DFT results

compound & space group & method & result \\
\hline
Cu2PbSrP2 & P-3m1, trigonal & GGA-PBEsol & unit cell volume 118.1 Å³; number of formula units Z 1 \\
Pd3Mg & Pmmn, orthorhombic & GGA-PBEsol & cell volume V (8 atoms) 119.8 Å³ \\
MgNi2O3 & Immm & r²SCAN & unit-cell volume 109.1 Å³; number of atoms in the cell 12 \\
HfScCa2As4 & P2/m, monoclinic & r²SCAN & cell volume (8 atoms) 184.2 Å³ \\